Computed values

cubic CuZnSn in No. 216 | r²SCAN | R(450 nm) 78 % | R(550 nm) 59 % | R(633 nm) 46 % | R(650 nm) 49 %
rhombohedral Ba2Mg(BO3)2 in No. 166, at 600 kelvin | r²SCAN | lattice contribution to the thermal conductivity parallel to a 2.0 W/(m K) | b-axis lattice thermal conductivity 2.0 W/(m K) | lattice part of the thermal conductivity along c 1.1 W/(m K)
tetragonal AgZn2GaTe4 in No. 121, holes in the valence band | HSE06 + spin-orbit coupling | thermoelectric power (TEP) at 900 K with doping of 1e+18 per cubic centimetre 608 uV/K | thermoelectric power (TEP) at 900 K with doping of 1e+19 per cubic centimetre 411 uV/K | thermoelectric power (TEP) at 900 K with doping of 1e+20 per cubic centimetre 223 uV/K | thermoelectric power (TEP) at 900 K with doping of 1e+21 per cubic centimetre 85 uV/K
monoclinic CaAg(SeO3)2 in No. 15 | r²SCAN | m*_DOS (electrons) 11 mₑ | Nc at 300 K 8.9e+20 cm^-3 | energy offset of the next same-spin conduction band 0.00 eV | effective hole mass 8.3 mₑ | mdh* 8.9 mₑ | Nv at 300 K 6.6e+20 cm^-3
hexagonal Ti3NbAl3 in No. 176 | r²SCAN | Ti 3d orbital occupancy per atom 2.9 | Ti 3d-band center vs. EF (occupied states) -1.51 eV | Nb 4d orbital occupancy per atom 4.6 | Nb 4d-band center vs. EF (occupied states) -2.01 eV | Al 3p orbital occupancy per atom 2.3 | Al 3p-band center vs. EF (occupied states) -3.14 eV
trigonal Sr6N3HCl2 in No. 164 | r²SCAN | H-site Vzz 0.018 ×10²¹ V/m² | ηQ(H) 0.00 | absolute value of the nuclear quadrupole coupling constant of hydrogen 0.0013 MHz | highest H NQR frequency 0.001 MHz | Cl-site Vzz 1.89 ×10²¹ V/m² | ηQ(Cl) 0.00
monoclinic K2Sc2ZrSe6 in No. 12 | r2SCAN + spin-orbit coupling | valence-band spin-splitting energy 0.00 meV | coefficient α of the SOC-induced valence-band spin splitting 0.00 eV Å | spin splitting of the conduction band 0.00 meV | conduction-band spin-splitting constant α 0.00 eV Å
tetragonal RhPd in No. 141, uniaxial strain ∥ [001]: +2% | TM | volume 14.3 Å^3/atom